{"formula": "Bi3SbS4O4", "sg": "Amm2, orthorhombic", "xc": "hybrid DFT (HSE06)", "electron effective mass m* [mₑ]": 0.35}
{"formula": "Ba4SrAu", "sg": "P21/m", "xc": "DFT (r2SCAN)", "energy above hull (E_hull) [meV/atom]": 42, "E_coh [eV/atom]": 2.49, "mass density [g/cm^3]": 4.26, "formation energy with SOC [eV/atom]": -0.259}